Simulation summary

| Compound | Space group | System | Theory | Remark | Result |
|---|---|---|---|---|---|
| SrRh2(SeO3)4 | P2/m | - | r2SCAN | - | volume 14 Å³/atom |
| FrAgCu₂Cl₄ | #23 | - | r2SCAN+rVV10 | - | absolute value of the nuclear quadrupole coupling constant of copper 43.2 MHz; Cu NQR frequency ν_NQR (highest line) 21.6 MHz; electric field gradient V_zz at Cl -7.99 ×10²¹ V/m²; η of the EFG at Cl 0.94; absolute value of the nuclear quadrupole coupling constant of chlorine 15.8 MHz; Cl NQR frequency ν_NQR (highest line) 8.97 MHz |
| CaAl2Si2-type BaCd₂As₂ | #164 | arsenic vacancy | r2SCAN+rVV10 with HSE06 band edges | further charges may be stable | transition level ε(+/0) measured from the VBM 0.98 eV; transition level ε(+/0) measured down from the CBM 0.01 eV |
| trigonal CaMg₂Sb₂(10-11)/hexagonal cadmium selenide (10-10) junction | - | - | r2SCAN+rVV10 with HSE06 band edges | - | valence band step from CdSe to CaMg₂Sb₂ 1.09 eV; conduction band step from CdSe to CaMg₂Sb₂ 0.806 eV |
| Mg₂Sc₂MnS₆ | #12 | (110) surface plane, slab thickness = 10.4 Å | r2SCAN | - | largest local spin magnetic moment μ_spin 4.404 Bohr magnetons |
| Tl₂Pb₂O₃ | #199 | - | HSE06 with spin-orbit coupling | - | HSE06 spin-splitting energy ΔE at the CBM 12 meV; valley splitting at the valence band maximum (HSE06) 0.000 meV; E_g^dir − E_g (HSE06+SOC) 0.13 eV |
| GeVI4 | C2/m | - | r2SCAN+U+rVV10 shifted to the HSE06 gap | - | calculated optical absorption onset relative to E_g 0.24 eV; absorption threshold for vertical transitions at α = 10 μm⁻¹ 3.08 eV; direct-transition absorption coefficient α(589 nm) 0.00 per μm; limiting efficiency of a 0.5-micrometre-thick solar cell based on the direct absorption spectrum 6.4 % |
| PdGeSeS2 | C2/m | - | r2SCAN + spin-orbit coupling | The undoped crystal's own electrons and holes change the coefficient by 10 μV/K or more up to 10¹⁸ per cm³ at 900 K, and the second set's often at heavier doping and lower temperature too. Those values hang on the gap, and on giving electrons and holes the same relaxation time. r2SCAN usually makes a gap too narrow | undoped electrical conductivity over relaxation time along the best-conducting direction at 600 K 4.9e-05 ×10¹⁸ per Ω m s; undoped electrical conductivity over relaxation time along the best-conducting direction at 900 K 0.0060 ×10¹⁸ per Ω m s; undoped σ/τ along the second-best conducting axis at 600 K 3.9e-05 ×10¹⁸ per Ω m s; undoped σ/τ along the second-best conducting axis at 900 K 0.0040 ×10¹⁸ per Ω m s |
| HgFe2Cl8 | C2/m | - | r2SCAN+U+rVV10 | - | magnitude of the spin contribution to the iron magnetic moment in the presence of SOC 3.85 Bohr magnetons; magnitude of the spin contribution to the chlorine magnetic moment in the presence of SOC 0.14 Bohr magnetons |
| Fr₂HgPdCl₆ | #139 | - | r2SCAN+rVV10 shifted to the HSE06 gap | - | refractive index extrapolated to infinite wavelength 2.07; ion-clamped dielectric constant 4.27; refractive index at 589 nm 2.29; long-wavelength Δn 0.143; birefringence at a wavelength of 589 nm 0.344; absorption threshold for vertical transitions at α = 1 μm⁻¹ 2.53 eV |
| HfZr₃Co₄Fe₄In₄ | #215 | - | HSE06 | - | calculated E_g^dir 0.829 eV; orientationally averaged effective hole mass (harmonic average) 0.310 m0 |
| NaCu₄O(PO₄)₂Cl | #14 | - | r2SCAN+U | - | average net Bader charge per Na atom 0.89 e; average net Bader charge per Cu atom 1.29 e; average net Bader charge per P atom 3.87 e; average net Bader charge per O atom -1.45 e; average net Bader charge per Cl atom -0.71 e |
| DyTl₃ | #221 | - | r2SCAN | - | unscreened Drude plasma energy 6.51 eV; lowest volume plasmon energy E_p 10.90 eV; −Re(ε)/Im(ε) at a wavelength of 633 nm 1.0; solar absorptivity of the opaque material 24 %; visible light transmission (VLT) through a 10 nm film 24 %; mean imaginary dielectric constant ε₂ due to interband transitions at wavelengths of 800 to 2500 nm 49 |
| praseodymium oxide bromide | #129 | bromine interstitial, Δμ at the growth limit of lowest defect ΔH_f | r2SCAN+rVV10 with HSE06 band edges | - | midgap formation energy 4.21 eV |
| Fe3O4 | Amm2 | B substituting for O (site 2 of 3), 1 in 24 | r2SCAN | - | lattice parameter a 9.878 Å; unit-cell edge length b 2.789 Å; lattice constant c 9.783 Å; doped-site bond distance d_avg, averaged over the 4 nearest neighbours 2.024 Å; relative change in mean atomic volume 0.158 % |
| pyrite FeS2 | Pa-3 | - | r2SCAN + spin-orbit coupling | The undoped crystal's own electrons and holes change the coefficient by 10 μV/K or more up to 10¹⁸ per cm³ at 600 K and up to 10²⁰ at 900 K, and the second set's often at heavier doping and lower temperature too. Those values, of which some even have their sign reversed, hang on the gap, and on giving electrons and holes the same relaxation time. r2SCAN usually makes a gap too narrow; The holes are so heavy that they may hop rather than move in bands, which the calculation assumes | thermoelectric power of the undoped crystal at 600 K -637 uV/K; thermoelectric power of the undoped crystal at 900 K -415 uV/K |
| Gd₆BiO₁₂ | #148 | at a temperature of 300 K | r2SCAN | metallic, and in good metals electrons carry most of the heat; the lattice part leaves out scattering by electrons, so may be too high | κ_lat (a axis) 5.3 W/(m·K); b-direction phonon thermal conductivity k_ph 5.3 W/(m·K); κ_L,c 6.0 W/(m·K) |
| VMnRuAl | #216 | - | r2SCAN | - | spontaneous magnetization 0.23 T; spin polarization of the density of states at the Fermi level -92 % |
| iron(II) pyrophosphate | #14 | - | r2SCAN+U and HSE06 | - | highest LO frequency of the IR-active modes 1217 cm-1 |
| BaCaF4 | P4/mmm | - | r2SCAN | - | convex hull distance ΔE_hull 63 meV per atom; cohesive energy (E_coh) 5.42 eV/atom; density 4.25 g/cm³ |
| ScNb₃O₆ | #193 | - | r2SCANh | - | volume 12 Å³/atom |
| Cr2Ta2C3 | C2/m | +1% biaxial strain in the (010) plane | r2SCAN | - | volume 11 Å³/atom |
| CaAlSiH | #156 | at a temperature of 300 K | r2SCAN | - | a-axis lattice thermal conductivity of a single 100 nm grain 7.3 W/(m·K); intragrain lattice thermal conductivity along b for a grain size of 100 nm 7.3 W/(m·K); κ_L along c in a single 100 nm grain 5.0 W/(m·K) |
| Sc₄RuCu₃ | #123 | - | r2SCAN | - | electric field gradient V_zz at Ru 5.19 ×10²¹ V/m²; η of the EFG at Ru 0.00; absolute value of the nuclear quadrupole coupling constant of ruthenium 57.7 MHz; Ru NQR frequency ν_NQR (highest line) 17.3 MHz |